Ni3P (Cr3P type, I-4, 32 atoms per cell) | measured | cell volume 349.3 Å³